DFT results

HSE06 + SOC predicts that electrons in K2Zn(H2P2O7)2·2H2O (P-1) has a 900 K Seebeck coefficient when doped to 1e+18 carriers per cubic centimeter of -551 μV/K, a 900 K Seebeck coefficient when doped to 1e+19 carriers per cubic centimeter of -354 μV/K and a 900 K Seebeck coefficient when doped to 1e+20 carriers per cubic centimeter of -169 μV/K.
HSE06 + SOC predicts that holes in the valence band of Ca3BiSb (Pmmn) has a 900 K Seebeck coefficient when doped to 1e+18 carriers per cubic centimeter of 306 μV/K, a 900 K Seebeck coefficient when doped to 1e+19 carriers per cubic centimeter of 347 μV/K, a 900 K Seebeck coefficient when doped to 1e+20 carriers per cubic centimeter of 175 μV/K and a 900 K Seebeck coefficient when doped to 1e+21 carriers per cubic centimeter of 63 μV/K.
r2SCAN + SOC predicts that holes in the valence band of Li4NCl (R-3m) has a 900 K Seebeck coefficient when doped to 1e+18 carriers per cubic centimeter of 762 μV/K, a 900 K Seebeck coefficient when doped to 1e+19 carriers per cubic centimeter of 564 μV/K, a 900 K Seebeck coefficient when doped to 1e+20 carriers per cubic centimeter of 366 μV/K and a 900 K Seebeck coefficient when doped to 1e+21 carriers per cubic centimeter of 169 μV/K.
r2SCAN + SOC gives electrons in MgGaAlSe4 (I-4) a 900 K Seebeck coefficient when doped to 1e+18 carriers per cubic centimeter of -608 μV/K, a 900 K Seebeck coefficient when doped to 1e+19 carriers per cubic centimeter of -415 μV/K, a 900 K Seebeck coefficient when doped to 1e+20 carriers per cubic centimeter of -248 μV/K and a 900 K Seebeck coefficient when doped to 1e+21 carriers per cubic centimeter of -126 μV/K.
r2SCAN + SOC predicts that electron transport in PbSb2Te4 (R-3m) (remark: The undoped crystal's own electrons and holes change the coefficient by 10 μV/K or more up to 10¹⁸ per cm³ at 300 K, up to 10¹⁹ at 600 K and up to 10²⁰ at 900 K, and the second set's often at heavier doping and lower temperature too. Those values, of which some even have their sign reversed, hang on the gap, and on giving electrons and holes the same relaxation time. r2SCAN usually makes a gap too narrow. HSE06 gives these bands a gap of 0.12 eV) has a 900 K Seebeck coefficient when doped to 1e+18 carriers per cubic centimeter of 4 μV/K, a 900 K Seebeck coefficient when doped to 1e+19 carriers per cubic centimeter of -54 μV/K and a 900 K Seebeck coefficient when doped to 1e+20 carriers per cubic centimeter of -164 μV/K.
HSE06 + SOC predicts that holes in the valence band of Ca2Mg2GeSi (P4mm) has a 900 K Seebeck coefficient when doped to 1e+18 carriers per cubic centimeter of 61 μV/K, a 900 K Seebeck coefficient when doped to 1e+19 carriers per cubic centimeter of 179 μV/K, a 900 K Seebeck coefficient when doped to 1e+20 carriers per cubic centimeter of 269 μV/K and a 900 K Seebeck coefficient when doped to 1e+21 carriers per cubic centimeter of 94 μV/K.
HSE gives holes in the valence band of half-Heusler ErPtSb a 900 K Seebeck coefficient when doped to 1e+18 carriers per cubic centimeter of 374 μV/K, a 900 K Seebeck coefficient when doped to 1e+19 carriers per cubic centimeter of 383 μV/K, a 900 K Seebeck coefficient when doped to 1e+20 carriers per cubic centimeter of 199 μV/K and a 900 K Seebeck coefficient when doped to 1e+21 carriers per cubic centimeter of 68 μV/K.
HSE06 + SOC gives electron transport in Pb2PdBr6 (P21/c) a 900 K Seebeck coefficient when doped to 1e+18 carriers per cubic centimeter of -741 μV/K, a 900 K Seebeck coefficient when doped to 1e+19 carriers per cubic centimeter of -543 μV/K, a 900 K Seebeck coefficient when doped to 1e+20 carriers per cubic centimeter of -344 μV/K and a 900 K Seebeck coefficient when doped to 1e+21 carriers per cubic centimeter of -140 μV/K.